DFT results

r2SCAN gives tetragonal Bi₂NbTi₅ [P-4m2] an E_above_hull of 26 meV/atom, an E_coh of 4.46 eV atom⁻¹, a total DOS at the Fermi energy of 0.55 per eV per atom, a band-structure Sommerfeld coefficient γ_band of 10.48 mJ/(mol K²), a ρ of 8.27 g/cm^3 and a ΔEf with SOC of -0.127 eV atom⁻¹. r2SCAN gives cubic Al₁₆Pt₇Zr₆ [Fm-3m] an E_above_hull of 0.0 meV/atom, an E_coh of 5.53 eV atom⁻¹, a total DOS at the Fermi energy of 0.33 per eV per atom, a band-structure Sommerfeld coefficient γ_band of 22.6 mJ/(mol K²), a ρ of 8.26 g/cm^3 and a ΔEf with SOC of -0.998 eV atom⁻¹. r2SCAN predicts that hexagonal SnNi₂Mg [P6₃/mmc] has an E_above_hull of 11 meV/atom, an E_coh of 3.81 eV atom⁻¹, a total DOS at the Fermi energy of 0.46 per eV per atom, a band-structure Sommerfeld coefficient γ_band of 4.36 mJ/(mol K²), a ρ of 7.28 g/cm^3 and a ΔEf with SOC of -0.235 eV atom⁻¹. r2SCAN predicts that tetragonal TiHf₂N₃ [I4/mmm] has an E_above_hull of 31 meV/atom, an E_coh of 7.19 eV atom⁻¹, a total DOS at the Fermi energy of 0.34 per eV per atom, a band-structure Sommerfeld coefficient γ_band of 4.86 mJ/(mol K²), a ρ of 11.21 g/cm^3 and a ΔEf with SOC of -1.892 eV atom⁻¹. r2SCAN gives tetragonal Ir₄HfLa₂Ge₃ [P-4m2] an E_above_hull of 15 meV/atom, an E_coh of 6.36 eV atom⁻¹, a total DOS at the Fermi energy of 0.40 per eV per atom, a band-structure Sommerfeld coefficient γ_band of 9.5 mJ/(mol K²), a ρ of 12.38 g/cm^3 and a ΔEf with SOC of -0.910 eV atom⁻¹. r2SCAN predicts that tetragonal InCu₂Pd₅Ca₂ [P4/mbm] has an E_above_hull of 0.0 meV/atom, an E_coh of 4.05 eV atom⁻¹, a total DOS at the Fermi energy of 0.35 per eV per atom, a band-structure Sommerfeld coefficient γ_band of 8.2 mJ/(mol K²) and a ρ of 8.23 g/cm^3. r2SCAN predicts that Ni3PtSi4 [Pmm2] has an E_above_hull of 104 meV/atom, an E_coh of 5.22 eV atom⁻¹, a total DOS at the Fermi energy of 0.25 per eV per atom, a band-structure Sommerfeld coefficient γ_band of 4.64 mJ/(mol K²), a ρ of 8.24 g/cm^3 and a ΔEf with SOC of -0.423 eV atom⁻¹. r2SCAN predicts that hexagonal Fe (elemental iron) [P6₃/mmc] has an E_above_hull of 131 meV/atom, an E_coh of 4.53 eV atom⁻¹, a total DOS at the Fermi energy of 0.76 per eV per atom, a band-structure Sommerfeld coefficient γ_band of 1.78 mJ/(mol K²) and a ρ of 7.61 g/cm^3. Measurements on Fe (bcc, Im-3m) find a cohesive energy of 4.28 eV per atom (extrapolated to 0 K) and a density of 7.9 g/cm³ (298 K). Measurements on Fe (α, Im-3m) find a Sommerfeld coefficient of 4.98 mJ/(mol K²) (low-temperature specific heat).